DFT results

With r2SCAN meta-GGA, we obtain for KHgClF2 (No. 6) a unit cell volume (5 atoms) of 106.4 Å³.
With r²SCAN+rVV10, we obtain for Nb3O (No. 167) a unit cell volume (hexagonal axes) of 354.7 Å³ and a number of atoms in the cell of 24.
With r2SCAN meta-GGA, we obtain for Sr19SiO20 (No. 4) a unit cell volume of 1374 Å³ and a number of formula units Z of 2.
Calculations on Rb2AgTaSe4 (No. 70) with DFT (PBE) yield a unit cell volume (Z = 8) of 3062 Å³.
Calculations on Ba2PI (No. 166) with PET-OMat-S+D3(BJ) (machine-learned potential) yield a unit cell volume (hexagonal axes, Z = 3) of 475.6 Å³ and a volume per atom of 39.63 Å³.
With DFT (PBEsol), we obtain for SrNi2Si2 (No. 139) a unit cell volume (Z = 2) of 161.6 Å³.
Calculations on spinel cobalt ferrite with rigid-ion Morse (force field) yield a unit cell volume (56 atoms) of 577.2 Å³ and a volume per atom of 10.31 Å³.
Calculations on RbNaSe (P63/mmc) with r²SCAN+rVV10 yield a unit cell volume of 184.5 Å³ and a number of formula units Z of 2.
Calculations on dicobalt trisulfate (Co2(SO4)3) (No. 2) with r²SCAN+U yield a unit cell volume (34 atoms) of 427.4 Å³.
Calculations on NaPrMo2O8 (I-4) with r2SCAN meta-GGA yield a unit cell volume of 325.7 Å³ and a number of formula units Z of 2.
With r2SCAN meta-GGA, we obtain for Dy2CoMnO6 (No. 11) a unit cell volume of 216.8 Å³, a number of atoms in the cell of 20 and a volume per atom of 10.84 Å³.
With r2SCAN meta-GGA, we obtain for Cs8Ta5V3N16 (No. 215) a unit cell volume (32 atoms) of 651.2 Å³.
Calculations on WZ gallium monoarsenide with DFT (PBEsol) yield a unit cell volume of 90.64 Å³, a number of formula units Z of 2 and a volume per atom of 22.66 Å³.
With MACE-MPA-0 (machine-learned potential), we obtain for caesium antimony bromide (Cs3Sb2Br9) (No. 164) a unit cell volume of 573.1 Å³ and a number of formula units Z of 1.
With r2SCAN meta-GGA, we obtain for Hf2CuB3 (P-3m1) a unit cell volume of 137.8 Å³, a number of formula units Z of 2 and a volume per atom of 11.48 Å³.
Calculations on YMn2O4 (I41/a) with r2SCAN meta-GGA yield a unit cell volume (28 atoms) of 311.9 Å³.
Calculations on La(CN2)F (Pmmm) with HSE06 hybrid DFT yield a unit cell volume of 103.2 Å³, a number of atoms in the cell of 5 and a volume per atom of 20.64 Å³.
With PET-OMat-S (machine-learned potential), we obtain for Ni2Mo (P63/mmc) a unit cell volume (Z = 4) of 146.0 Å³.
Calculations on Ni27MnO28 (C2/m) with r²SCANh yield a unit cell volume of 1016 Å³ and a number of formula units Z of 2.
Calculations on W2Mo4RuCu (Pmmm) with optPBE-vdW yield a unit cell volume (Z = 1) of 123.2 Å³.
Calculations on As3P (No. 166) with r2SCAN meta-GGA yield a unit cell volume (hexagonal axes, 24 atoms) of 661.7 Å³.
With r2SCAN meta-GGA, we obtain for SrCoGe2 (No. 166) a unit cell volume (hexagonal axes) of 241.4 Å³ and a number of atoms in the cell of 12.
Calculations on Fe2PtNi (No. 25) with DFT (PBEsol) yield a unit cell volume of 48.73 Å³ and a number of formula units Z of 1.
Calculations on titanium monoaluminide (TiAl) (No. 164) with DFT (PBE) yield a unit cell volume (Z = 2) of 67.92 Å³.